First-principles data

DFT-r2SCAN predicts that NbMnRuZn (F-43m) has a bare conduction-electron plasma energy Ep of 2.66 eV, a ħω of the lowest plasmon of 15.39 eV, a solar absorptance of an opaque sample of 42 %, a visible light transmission (VLT) through a 10 nm film of 14 % and a mean interband ε″ (800–2500 nm) of 37.

DFT-r2SCAN gives PdAs2 (Pa-3) a bare conduction-electron plasma energy Ep of 2.04 eV, a ħω of the lowest plasmon of 20.06 eV, a solar absorptance of an opaque sample of 42 %, a visible light transmission (VLT) through a 10 nm film of 13 % and a mean interband ε″ (800–2500 nm) of 29.

DFT-r2SCAN predicts that Sn3Pd2RhScY2 (No. 38) has a bare conduction-electron plasma energy Ep of 3.10 eV, a lowest of the three principal unscreened plasma energies of 1.84 eV, a ħω of the lowest plasmon of 14.39 eV, a solar absorptance of an opaque sample of 49 %, a visible light transmission (VLT) through a 10 nm film of 21 % and a width of the photon-energy range with hyperbolic dispersion of 0.29 eV.

DFT-r2SCAN predicts that Ni6Ge2B (No. 189) has a bare conduction-electron plasma energy Ep of 4.16 eV, a lowest of the three principal unscreened plasma energies of 3.71 eV, a ħω of the lowest plasmon of 15.87 eV, a solar absorptance of an opaque sample of 45 %, a visible light transmission (VLT) through a 10 nm film of 23 % and a width of the photon-energy range with hyperbolic dispersion of 0.00 eV.